{"compound": "Hf4CO", "space_group": "P2/m", "method": "HSEsol", "volume of the unit cell [Å³]": 93.13, "number of formula units Z": 1}
{"compound": "BaAgIn2Sn intermetallic", "space_group": "#44", "method": "r2SCAN", "cell volume V [Å³]": 285.2, "number of formula units Z": 2}
{"compound": "WCu2In intermetallic", "space_group": "#123", "method": "r2SCAN", "cell volume (4 atoms) [Å³]": 59.33, "volume per atom [Å³]": 14.83}
{"compound": "YTlS2", "space_group": "P63/mmc", "method": "LDA", "cell volume (8 atoms) [Å³]": 193.5, "volume per atom [Å³]": 24.19}
{"compound": "pyrochlore lanthanum hafnium oxide", "space_group": "#227", "method": "r2SCAN", "volume of the unit cell [Å³]": 1251, "number of atoms in the cell": 88}
{"compound": "ScLuTa2O8 (scandium lutetium tantalum oxide)", "space_group": "#3", "method": "MACE-MPA-0 (machine-learned potential)", "volume of the conventional unit cell (12 atoms) [Å³]": 147.9}
{"compound": "Al1 As4 Ga6 P3", "space_group": "#44", "method": "vdW-DF2", "unit cell volume (Z = 2) [Å³]": 677.0}
{"compound": "As2 Mo1 P2 W1", "space_group": "#8", "method": "PBEsol", "conventional cell volume [Å³]": 187.2, "number of formula units Z": 2}
{"compound": "CsRb2U2O7 (cesium rubidium uranium oxide)", "space_group": "#63", "method": "r2SCAN+U", "unit-cell volume [Å³]": 876.0, "number of atoms in the cell": 48}
{"compound": "Au4 Fr4 S1 Se3", "space_group": "#44", "method": "r2SCAN+rVV10", "unit cell volume [Å³]": 862.8, "number of atoms in the cell": 24}
{"compound": "K4As3", "space_group": "Cmcm", "method": "PBE", "unit cell volume (Z = 4) [Å³]": 954.1}
{"compound": "S4 Se6 Sn3 Zr2", "space_group": "#156", "method": "optB86b-vdW", "conventional cell volume (15 atoms) [Å³]": 369.5}